Compound & Space group & System & Functional & Result \\
\hline
MnPtTeO$_6$ & P$\bar{3}$1c, #163 & T/K = 300 & r2SCAN+U & κ$_L$ ∥ a (within one 100 nm grain) 9.5 W m⁻¹ K⁻¹; κ$_L$ ∥ b (within one 100 nm grain) 9.5 W m⁻¹ K⁻¹; grain-interior phonon thermal conductivity parallel to c at 100 nm grain size 3.5 W m⁻¹ K⁻¹ \\
In$_4$SiS$_4$ & Cc, #9 & - & r2SCAN+rVV10 shifted to the HSE06 gap & calculated absorption onset energy minus bandgap 0.10 eV; E$_{onset}$ (direct absorption, α = 10/μm) 1.43 eV; coefficient of direct absorption for 589 nm light 25 per μm; η$_{max}$ of an ideal 0.5 μm thick solar cell (direct transitions only) 29.8 % \\